formula  space group  functional  maximum local spin moment [Bohr magnetons]
SrMnGa3  Pm-3m  DFT (LDA)  0.968